First-principles data

C₁₂H₁₀Cl₂N₆O₈ (P-1, No. 2); r2SCAN+rVV10; ΔEf -0.01 eV/atom